Within r2SCAN meta-GGA, Cs3InH6 (I4/m) is found to have a cell volume V of 435.6 Å³ and a number of formula units Z of 2. EuPdRuGe2 (I-4m2, tetragonal) was studied in MACE-MPA-0 (machine-learned potential), where its volume of the unit cell equals 191.4 Å³, its number of atoms in the cell equals 10 and its volume per atom equals 19.14 Å³. Ac3AlSe6 (Cmc2_1, orthorhombic) was studied in r²SCAN+rVV10, where its volume of the unit cell (Z = 4) equals 1272 Å³. Li2TaNbO6 (R3, rhombohedral) was studied in MACE-MPA-0+D3(BJ) (machine-learned potential), where its cell volume V (hexagonal axes) equals 319.6 Å³, its number of atoms in the cell equals 30 and its volume per atom equals 10.65 Å³. Pd3Cd4Ga (I4/mcm, tetragonal) was studied in r2SCAN meta-GGA, where its volume of the unit cell (Z = 4) equals 570.9 Å³. InAl2P2As (P3m1, trigonal) was studied in HSE06 hybrid DFT, where its cell volume V (12 atoms) equals 274.6 Å³. CdHg3MgSe5 (Imm2) was studied in r2SCAN meta-GGA, where its unit-cell volume equals 575.6 Å³ and its number of formula units Z equals 2. Within r²SCAN+rVV10, Ta4ReWCr2 (Pmm2, orthorhombic) is found to have a unit cell volume of 123.9 Å³, a number of formula units Z of 1 and a volume per atom of 15.49 Å³. Within r²SCAN+D4, B12AsP (R3m, rhombohedral) is found to have a conventional cell volume (hexagonal axes) of 374.0 Å³ and a number of atoms in the cell of 42. Zr2IClBr4 (Pm) was studied in vdW-DF-cx, where its cell volume V equals 238.4 Å³, its number of formula units Z equals 1 and its volume per atom equals 29.80 Å³. D019 Fe3Sn (P63/mmc) was studied in CHGNet 0.3.0 (machine-learned potential), where its conventional cell volume (Z = 2) equals 113.4 Å³ and its volume per atom equals 14.17 Å³. zinc zirconate (R3c, rhombohedral) was studied in r2SCAN meta-GGA, where its unit cell volume (hexagonal axes, 30 atoms) equals 350.7 Å³.